1. ordered Cd₀.₅Hg₀.₅Te (P3m1, #156): PET-OMAD-S (machine-learned potential) cell volume 137.7 Å³, number of atoms in the cell 4, volume per atom 34.43 Å³
2. cubic barium difluoride: r²SCAN volume of the unit cell (12 atoms) 237.7 Å³
3. ZrVAs (Fmmm, #69): GGA-PBEsol unit cell volume 389.0 Å³, number of atoms in the cell 24, volume per atom 16.21 Å³
4. Ti₂MnIr₂PdAl₂ (P-4m2, #115): MACE-MPA-0 (machine-learned potential) volume of the conventional unit cell (Z = 1) 114.6 Å³, volume per atom 14.32 Å³
5. Ga₆SbPTe₄ (C2/m, #12): GGA-PBE unit cell volume 578.9 Å³, number of atoms in the cell 24
6. K₂V₆O₁₃ (C2/m, #12): PBE+U conventional cell volume (42 atoms) 539.3 Å³
7. TaPtS4 (P2/m): rev-vdW-DF2 unit cell volume 117.7 Å³, number of formula units Z 1
8. Y₂Au₃Si (Cm, #8): r²SCAN cell volume 247.2 Å³, number of formula units Z 2, volume per atom 20.60 Å³
9. KAuTe (P63/mmc): r²SCAN unit-cell volume 188.2 Å³, number of atoms in the cell 6, volume per atom 31.37 Å³
10. NaPd₃Tl₄Pb (P6/mmm, #191): r²SCAN volume of the unit cell 220.7 Å³, number of formula units Z 1, volume per atom 24.52 Å³
11. ZnHg4STe4 (Imm2): GGA-PBEsol volume of the unit cell 621.3 Å³, number of atoms in the cell 20, volume per atom 31.06 Å³
12. HgCrF₆ (R-3, #148): PET-OMat-S (machine-learned potential) unit cell volume (hexagonal axes, Z = 3) 370.8 Å³